First-principles data

| Crystal | Space group | System | Theory | Substitution energy [eV] |
|---|---|---|---|---|
| TiCr2 | Fd-3m | Ag substituting for Ti, 1 in 8 | DFT (PBEsol) | 2.28 |